Calculations on Ni$_3$Cu$_3$Sn$_2$ in Pm with GGA-PBEsol yield a cell volume V of 104.2 Å³ and a number of formula units Z of 1.
Calculations on ordered Cd$_{0.75}$Zn$_{0.25}$Te in R3m with GGA-PBEsol yield a unit cell volume (hexagonal axes) of 781.6 Å³ and a number of atoms in the cell of 24.
With vdW-DF-cx, we obtain for RhAu4 in Immm a volume of the conventional unit cell (Z = 2) of 167.2 Å³.
With MACE-MPA-0 (machine-learned potential), we obtain for Co$_2$Ag$_2$Cu in R3m a unit cell volume (hexagonal axes) of 212.2 Å³ and a number of formula units Z of 3.
With SevenNet-l3i5 (machine-learned potential), we obtain for Ba$_3$TiO$_5$ in I4/mcm a unit cell volume (36 atoms) of 663.1 Å³ and a volume per atom of 18.42 Å³.
With GGA-PBE, we obtain for beta-Ge3N4 in P63/m a unit cell volume of 178.2 Å³ and a number of formula units Z of 2.
Calculations on InTi$_5$Se$_2$S$_6$ in C2/m with r²SCAN yield a cell volume (28 atoms) of 541.5 Å³.
Calculations on MnGeCl$_4$ in C2/m with DFT-LDA yield a volume of the unit cell of 264.8 Å³, a number of atoms in the cell of 12 and a volume per atom of 22.06 Å³.
Calculations on AgAlGe2As4 in I-4 with r²SCAN yield a unit-cell volume of 375.7 Å³, a number of atoms in the cell of 16 and a volume per atom of 23.48 Å³.
With BEEF-vdW, we obtain for In$_5$SnBiSb$_2$Te in P1 a volume of the conventional unit cell of 390.2 Å³, a number of formula units Z of 1 and a volume per atom of 39.02 Å³.
With PET-OMat-S (machine-learned potential), we obtain for Sc$_2$TiGeN in P4/mmm a volume of the conventional unit cell (Z = 1) of 78.88 Å³.
With GGA-PBEsol, we obtain for In$_2$SnO in P6$_3$/mmc a volume of the unit cell (Z = 2) of 160.9 Å³.
With SevenNet-0 (machine-learned potential), we obtain for Mg$_4$RhCu$_2$Ag in R$\bar{3}$m a unit cell volume (hexagonal axes) of 387.5 Å³, a number of formula units Z of 3 and a volume per atom of 16.15 Å³.
Calculations on ScHf$_5$Fe$_4$ in P4/mmm with r²SCAN yield a unit cell volume of 171.0 Å³ and a number of formula units Z of 1.
With BEEF-vdW, we obtain for Li$_3$BiSe$_3$S in Cm a volume of the unit cell (16 atoms) of 409.5 Å³.
With GGA-PBE, we obtain for wurtzite magnesium telluride in P6$_3$mc a cell volume (Z = 2) of 138.0 Å³.